DFT results

compound  space group  theory  result
TaAg3  P-6m2  PET-OMat-S (machine-learned potential)  conventional cell volume 71.43 Å³; number of atoms in the cell 4
rhombohedral ordered Mg0.75Cd0.25Se0.5Te0.5  R3m, no. 160  hybrid DFT (HSE06)  conventional cell volume (hexagonal axes, 24 atoms) 732.2 Å³
trigonal Sc2Ti2B5C  P3m1, no. 156  DFT (r2SCAN)  conventional cell volume 206.6 Å³; number of formula units Z 2
trigonal La3SbBi2  P-3m1, no. 164  hybrid DFT (HSE06)  conventional cell volume (6 atoms) 215.5 Å³
rhombohedral Zn4InAsSe4  R3m, no. 160  r2SCAN+rVV10  conventional cell volume (hexagonal axes, 30 atoms) 711.0 Å³; volume per atom 23.70 Å³
K2MgSbI  P4/nmm  DFT (r2SCAN)  conventional cell volume (10 atoms) 370.6 Å³
tetragonal Cd2ZnSSe2  I-4m2, no. 119  DFT (r2SCAN)  conventional cell volume (Z = 2) 306.7 Å³; volume per atom 25.56 Å³
tetragonal Ba2ScSnO6  P4/mmm, no. 123  DFT (PBEsol)  conventional cell volume 141.6 Å³; number of atoms in the cell 10
monoclinic K2CuNiCl6  P21/c, no. 14  HSE06+D3  conventional cell volume (Z = 2) 441.0 Å³
monoclinic K2CdSiO4  P21, no. 4  DFT (r2SCAN)  conventional cell volume (16 atoms) 249.6 Å³
In6GaSbAs6  R3m  PET-OMAD-S (machine-learned potential)  conventional cell volume (hexagonal axes) 1188 Å³; number of formula units Z 3
trigonal MoSeTe  P-3m1, no. 164  rev-vdW-DF2  conventional cell volume (12 atoms) 274.2 Å³
rhombohedral sodium hexafluoroarsenate(V) (NaAsF6)  R-3, no. 148  DFT (r2SCAN)  conventional cell volume (hexagonal axes, 24 atoms) 314.9 Å³; volume per atom 13.12 Å³
tetragonal Cd4SSeTe2  P-4m2, no. 115  DFT (PBEsol)  conventional cell volume 242.0 Å³; number of formula units Z 1
Sn7C  Pmm2  DFT (PBEsol)  conventional cell volume (Z = 1) 232.7 Å³
monoclinic Pd5Al  C2/m, no. 12  hybrid DFT (HSE06)  conventional cell volume 175.6 Å³; number of formula units Z 2; volume per atom 14.63 Å³